We ran Ziman's formula (on r2SCAN's electron-phonon coupling, with PBEsol's spin-orbit correction) on IrMg₄Pd [I422] (spin-orbit: if heavy) and found that its phonon-limited TCR at 300 K (r2SCAN, including any SOC correction) is 0.366 % per K.
When BiPd₂Te₂ [P6₃/mmc] is calculated with Ziman's formula (on r2SCAN's electron-phonon coupling, with PBEsol's spin-orbit correction), the phonon-limited TCR at 300 K (r2SCAN, including any SOC correction) is 0.343 % per K.
When MoTa₆ [C2/m] is calculated with Ziman's formula (on r2SCAN's electron-phonon coupling, with PBEsol's spin-orbit correction), the phonon-limited TCR at 300 K (r2SCAN, including any SOC correction) is 0.353 % per K.
We ran Ziman's formula (on r2SCAN's electron-phonon coupling, with PBEsol's spin-orbit correction) on Pd4Au5 [I4/mmm] and found that its phonon-limited TCR at 300 K (r2SCAN, including any SOC correction) is 0.349 % per K.
When InLuRh₂ [Fm3̄m] (spin-orbit: if heavy) is calculated with Ziman's formula (on r2SCAN's electron-phonon coupling, with PBEsol's spin-orbit correction), the phonon-limited TCR at 300 K (r2SCAN, including any SOC correction) is 0.354 % per K.